First-principles data

Q: What does r²SCAN+rVV10 give for amorphous Si<sub>23.7</sub>Al<sub>13.9</sub>O<sub>50.5</sub>N<sub>11.9</sub> (remark: a learned potential made the glass; this method failed its lab check; its conductivities tend to be low)?
A: The 600 K thermal conductivity by the Allen-Feldman (AF) method is 1.33 W m-1 K-1.

Q: What does r²SCAN+U give for Ni<sub>2</sub>FePaO<sub>6</sub> [R3, no. 146]?
A: The net magnetic moment μ is 0.50 μ_B/atom.